Simulation summary

Q: What does r2SCAN+rVV10 give for a random solid solution of CdxZn1−xTe (x = 0.371) in No. 216?
A: The alloy formation energy relative to the end members is 9.1 meV per atom, the alloy interaction parameter is 0.078 eV per shared site, the ρ is 5.75 g cm⁻³ and the deviation from Vegard's law, (V − V_Vegard)/V_Vegard is -0.3 %.